DFT results

- tetragonal ordered LiBr₀.₇₅Cl₀.₂₅ in #121: r²SCAN+rVV10 unit cell volume 372.6 Å³, number of atoms in the cell 16, volume per atom 23.29 Å³
- KMoF4 in Immm: r2SCAN meta-GGA conventional cell volume (Z = 4) 391.9 Å³